formula & symmetry & method & result \\
\hline
CuPt$_{2}$Y$_{2}$ & Immm, #71 & GGA-PBEsol & conventional cell volume (Z = 2) 195.8 Å³; volume per atom 19.58 Å³ \\
Ce$_{4}$PbS$_{8}$ & C2/m, #12 & r2SCAN+rVV10 & conventional cell volume (Z = 2) 778.7 Å³ \\
In$_{3}$AuPd$_{2}$Ti$_{3}$Li$_{2}$ & I4mm, #107 & HSEsol & unit cell volume (22 atoms) 370.5 Å³ \\
melilite-type Al$_{2}$Ca$_{2}$GeO$_{7}$ & - & r²SCAN & cell volume (Z = 2) 307.7 Å³ \\